* monoclinic CsSi3P3 [#12]: r2SCAN+rVV10 density 3.04 g/cm³, energy above competing phases 4 meV/atom, cohesive energy 4.08 eV/atom
* trigonal ordered CaI1.5Br0.5 [#164]: DFT (PBEsol) (remark: doubtful: two programs disagree under PBEsol) mean electron effective mass 0.34 electron masses
* monoclinic GaAl2N3 [#8], N vacancy, 2a (0.85, 0, 0.82): r2SCAN with HSE06 band edges (remark: further charges may be stable) emission width at 300 K (hole capture at charge 0) 0.56 eV
* vesignieite BaCu3V2O8(OH)2 [#12]: r2SCAN meta-GGA density 4.69 g/cm³ [experimental value: BaCu3V2O8(OH)2 (vesignieite, C2/c): density = 4.69 g/cm³ (X-ray density)]
* hexagonal Ta2CuZn3 [#194]: r2SCAN meta-GGA net spin moment (with spin-orbit coupling) 0.37 μB per formula unit
* rhombohedral VS2 [#166]: r2SCAN+rVV10 site moments (V) 1.04 μB
* orthorhombic Mn3Ru4Al [#47]: r2SCAN meta-GGA permittivity at 633 nm (ε1) 2.7, permittivity at 633 nm (ε2) 26
* Sr2CuF8 [C2/m]: HSE06 hybrid DFT calculated band gap 0.00 eV
* monoclinic Zr3Cu2Al4 [#12]: r2SCAN meta-GGA electrons per atom (filled shells, Zr 4d) 3.2, band centre from the Fermi level (filled shells, Zr 4d) -1.91 eV, electrons per atom (filled shells, Cu 3d) 9.7, band centre from the Fermi level (filled shells, Cu 3d) -3.33 eV, electrons per atom (filled shells, Al 3p) 2.4, band centre from the Fermi level (filled shells, Al 3p) -2.70 eV
* Y(0001) coating on B-terminated ScB2(11−21) (aluminium diboride structure): r2SCAN+rVV10 work of separation 3.96 J/m², work of adhesion (at most twice the metal's surface energy) 2.42 J/m², contact angle 0 degrees, spacing 1.65 Å
* HgBeS2 [I-42d], at 300 K: r2SCAN meta-GGA lattice thermal conductivity within one 100 nm grain (a) 1.5 W/(m K), lattice thermal conductivity within one 100 nm grain (b) 1.5 W/(m K), lattice thermal conductivity within one 100 nm grain (c) 1.4 W/(m K)
* tetragonal LaPd2SnAs [#129]: r2SCAN meta-GGA states at the Fermi level per eV per atom of its element (As 4p) 0.45
* monoclinic Zr2PdSb [#11]: r2SCAN meta-GGA states at Fermi level with spin-orbit coupling 0.65 per eV per atom
* tetragonal Pt9CuAl2 [#123]: r2SCAN meta-GGA field gradient Vzz (Al) -0.10 ×10²¹ V/m², field gradient's asymmetry (Al) 0.00, quadrupole coupling size (Al) 0.366 MHz, highest NQR line (Al) 0.110 MHz
* triclinic Fe10O11 [#2]: r2SCAN+U volume 10.4 Å³ per atom
* hexagonal Li4ZnP2 [#186]: r2SCAN+rVV10 formation energy -0.70 eV per atom
* rhombohedral AlB3As4(11-20) [#160], 5.2 Å thin film: r2SCAN meta-GGA work function 5.50 eV
* AlN(10-10) contacted by Y3Ge4(001), coincidence cell 2: r2SCAN+rVV10 with HSE06 band edges (remark: this method failed a lab check: a barrier's change between two metals on one substrate) electron barrier 2.56 eV, hole barrier 3.08 eV
* orthorhombic SrNiSi2 [#63]: r2SCAN meta-GGA formation energy -0.52 eV per atom
* rhombohedral LiSr4Tl3 [#166]: r2SCAN meta-GGA formation energy -0.42 eV per atom
* hexagonal LaCu4Ga6 [#187]: r2SCAN meta-GGA states at the Fermi level per eV per atom of its element (La 5d) 0.44, states at the Fermi level per eV per atom of its element (La 4f) 0.20, states at the Fermi level per eV per atom of its element (Cu 3d) 0.093, states at the Fermi level per eV per atom of its element (Ga 4s) 0.11, states at the Fermi level per eV per atom of its element (Ga 4p) 0.26
* NaCl-type GaN, holes: HSE06 + spin-orbit coupling Seebeck coefficient at 900 K (doping 1e+18 per cm³) 858 μV/K, Seebeck coefficient at 900 K (doping 1e+19 per cm³) 660 μV/K, Seebeck coefficient at 900 K (doping 1e+20 per cm³) 462 μV/K, Seebeck coefficient at 900 K (doping 1e+21 per cm³) 266 μV/K
* trigonal ordered Hg0.5Cd0.5Te [#156], Cd vacancy: r2SCAN+rVV10 with HSE06 band edges (remark: further charges may be stable) transition level above valence band (+2/-1) 0.12 eV, transition level below conduction band (+2/-1) 0.49 eV, transition level above valence band (-1/-2) 0.17 eV, transition level below conduction band (-1/-2) 0.44 eV
* monoclinic AgAu2 [#12]: r2SCAN meta-GGA mean distance from the Ag site to its 12 nearest neighbours 2.909 Å
* KBa2BiO5 [Immm], -1% biaxial strain in the (010) plane: SG4 mean electron effective mass 0.75 electron masses
* Ti4Ge2CN [P-3m1]: r2SCAN meta-GGA elastic constant (C11) 296 GPa, elastic constant (C12) 109 GPa, elastic constant (C13) 110 GPa, elastic constant (C33) 332 GPa, elastic constant (C44) 134 GPa, elastic constant (C14) 0.3 GPa
* AgNb3O8 [Cm]: r2SCAN meta-GGA mean Bader charge (Ag) 0.72 e, mean Bader charge (Nb) 2.85 e, mean Bader charge (O) -1.16 e
* Tb3Ir4Ge13 [Pm-3n]: r2SCAN meta-GGA electrons per atom (filled shells, Ge 4p) 2.6, band centre from the Fermi level (filled shells, Ge 4p) -3.75 eV
* monoclinic CaWF5 [#14]: r2SCAN+U mean Bader charge (Ca) 1.71 e, mean Bader charge (W) 2.23 e, mean Bader charge (F) -0.79 e
* tetragonal LiPaAsN [#129]: r2SCAN meta-GGA bulk over shear modulus 1.40, longitudinal sound speed 4.77 km/s, transverse sound speed 2.89 km/s, mean sound speed 3.19 km/s, Debye temperature 373 K, minimum lattice thermal conductivity 0.90 W/(m K)
* orthorhombic Li8As2Po [#71]: r2SCAN meta-GGA formation energy -0.84 eV per atom
* orthorhombic InB3N2P2 [#25]: AK13 calculated band gap 0.00 eV